First-principles data

Calculations on CrOF (Cmcm) with r²SCAN+U+rVV10 yield a unit cell volume of 150.8 Å³ and a number of formula units Z of 4.

With DFT-PBE, we obtain for orthorhombic PbCsI2Br (Pnma, #62) a cell volume V of 946.4 Å³ and a number of atoms in the cell of 20.

Calculations on orthorhombic TaGaO4 (Cmmm, #65) with DFT-HSE06 yield a unit cell volume of 131.0 Å³, a number of formula units Z of 2 and a volume per atom of 10.91 Å³.

Calculations on hexagonal NbMoN2 (P-6m2, #187) with MACE-MPA-0 (machine-learned potential) yield a cell volume V of 42.13 Å³ and a number of atoms in the cell of 4.

Calculations on monoclinic MoNbTiSi6 (P2, #3) with DFT-PBEsol yield a unit cell volume (9 atoms) of 124.2 Å³ and a volume per atom of 13.80 Å³.

Calculations on Nb2V2Pt (P2/m) with PET-MAD-S 1.6 (machine-learned potential) yield a cell volume of 156.0 Å³ and a number of atoms in the cell of 10.

Calculations on orthorhombic HfK4Te4 (Pnma, #62) with r²SCAN+rVV10 yield a cell volume of 1477 Å³, a number of formula units Z of 4 and a volume per atom of 41.02 Å³.

Calculations on hexagonal PdNiGe (P-62m, #189) with SOGGA yield a conventional cell volume of 117.7 Å³ and a number of atoms in the cell of 9.

Calculations on BeSnSb2 (I-42d) with HSEsol yield a volume of the unit cell of 434.9 Å³ and a number of atoms in the cell of 16.

Calculations on hexagonal MoNb3Cs3Te8 (P63/mmc, #194) with r²SCAN+rVV10 yield a unit cell volume of 937.5 Å³ and a number of atoms in the cell of 30.

Calculations on Pt with CHGNet 0.3.0 (machine-learned potential) yield a unit cell volume (4 atoms) of 62.86 Å³.

With DFT-r2SCAN, we obtain for RbNa3Mg4F12 (Pmn21) a unit-cell volume (40 atoms) of 476.8 Å³ and a volume per atom of 11.92 Å³.